| compound | symmetry | functional | remark | result |
|---|---|---|---|---|
| BiRhSe | #198 | r2SCAN meta-GGA | signs depend on the cell's orientation | nonlinear optical coefficient d14 -216 pm/V |
| BaCa2SbAs | #99 | r2SCAN meta-GGA | signs depend on the cell's orientation | nonlinear optical coefficient d31 22.2 pm/V; nonlinear optical coefficient d33 -6.92 pm/V |
| Ca4GeSe5 | #79 | r2SCAN meta-GGA | signs depend on the cell's orientation | nonlinear optical coefficient d33 41.5 pm/V; nonlinear optical coefficient d31 7.20 pm/V |
| CdIn2Se4 | I-42m | r2SCAN meta-GGA | signs depend on the cell's orientation | nonlinear optical coefficient d14 -40.6 pm/V |
| Ba5(BO3)3(CN) | C2221 | r2SCAN meta-GGA | signs depend on the cell's orientation | nonlinear optical coefficient d14 0.52 pm/V |
| InVO2(SeO3)2 | #6 | r2SCAN meta-GGA | signs depend on the cell's orientation | nonlinear optical coefficient d12 -11.2 pm/V; nonlinear optical coefficient d13 -4.79 pm/V; nonlinear optical coefficient d33 -0.81 pm/V; nonlinear optical coefficient d32 0.42 pm/V; nonlinear optical coefficient d31 -0.38 pm/V; nonlinear optical coefficient d11 -0.28 pm/V |
| Ca4MgAl2Si3O14 | #1 | r2SCAN meta-GGA | signs depend on the cell's orientation | nonlinear optical coefficient d13 -0.25 pm/V; nonlinear optical coefficient d22 -0.24 pm/V; nonlinear optical coefficient d12 0.21 pm/V; nonlinear optical coefficient d33 -0.17 pm/V; nonlinear optical coefficient d14 0.15 pm/V; nonlinear optical coefficient d23 0.15 pm/V |
| HgBeTe2 | Pmc21 | r2SCAN meta-GGA | signs depend on the cell's orientation | nonlinear optical coefficient d33 113 pm/V; nonlinear optical coefficient d32 -58.9 pm/V; nonlinear optical coefficient d31 -39.7 pm/V |
| BaBeSiO4 | #8 | r2SCAN meta-GGA | signs depend on the cell's orientation | nonlinear optical coefficient d11 1.74 pm/V; nonlinear optical coefficient d33 1.32 pm/V; nonlinear optical coefficient d13 -1.26 pm/V; nonlinear optical coefficient d32 -0.75 pm/V; nonlinear optical coefficient d31 -0.50 pm/V; nonlinear optical coefficient d12 -0.23 pm/V |
| BaAu2GeSe2S2 | #5 | r2SCAN meta-GGA | signs depend on the cell's orientation | nonlinear optical coefficient d14 17.6 pm/V; nonlinear optical coefficient d23 17.2 pm/V; nonlinear optical coefficient d16 -16.4 pm/V; nonlinear optical coefficient d22 -14.5 pm/V |
| LiGaSiO4 | Pna21 | r2SCAN meta-GGA | signs depend on the cell's orientation | nonlinear optical coefficient d32 -0.27 pm/V; nonlinear optical coefficient d33 0.27 pm/V; nonlinear optical coefficient d31 -0.15 pm/V |
| BaCaTi2N4 | P4mm | r2SCAN meta-GGA | signs depend on the cell's orientation | nonlinear optical coefficient d33 22.3 pm/V; nonlinear optical coefficient d31 13.0 pm/V |